compound; space group; functional; remark; result
NbNiCo4; No. 216; hybrid DFT (HSE06); doubtful; conventional cell volume (24 atoms) 296.1 Å³
CuSi2N3; Cmc21; r2SCAN+rVV10; -; "conventional cell volume (24 atoms) 235.7 Å³; volume per atom 9.820 Å³"